Simulation summary

* Al: LAK near-Fermi-level density of states (DOS, window half-width ≈ 0.4 eV) 0.371 states/eV per atom
* Pd, Cu_Pd, 1/27 substitution: optB88-vdW (remark: doubtful) near-Fermi-level density of states (DOS, window half-width ≈ 0.4 eV) 1.475 states/eV per atom
* cubic NbVIr6 (space group Fm-3m, cubic): DFT (PBEsol) near-Fermi-level density of states (DOS, window half-width ≈ 0.4 eV) 0.558 states/eV per atom, arithmetic mean of the Voigt and Reuss shear moduli 231.1 GPa, isotropic Young's modulus in the Voigt–Reuss–Hill (VRH) scheme 568.5 GPa, maximum zone-centre vibrational frequency of the computational cell 227.7 cm^-1, mixing energy relative to NbIr3 and VIr3 in the Pm-3m structure 18.82 meV atom⁻¹, ν (Hill average) 0.230
* LiMg7 (space group P-6m2): DFT (PBE) near-Fermi-level density of states (DOS, window half-width ≈ 0.4 eV) 0.373 states/eV per atom
* hexagonal VB2: DFT (PBE) near-Fermi-level density of states (DOS, window half-width ≈ 0.4 eV) 0.408 states/eV per atom
* rhombohedral Hf2Mo2C3 (space group R3m, rhombohedral), neutral B_i, 28 atoms per supercell: DFT (PBE) near-Fermi-level density of states (DOS, window half-width ≈ 0.4 eV) 0.463 states/eV per atom
* orthorhombic IrRh (space group Pmmm, orthorhombic): DFT (PBE) near-Fermi-level density of states (DOS, window half-width ≈ 0.4 eV) 1.205 states/eV per atom
* B20 NiSi: rSCAN near-Fermi-level density of states (DOS, window half-width ≈ 0.4 eV) 0.322 states/eV per atom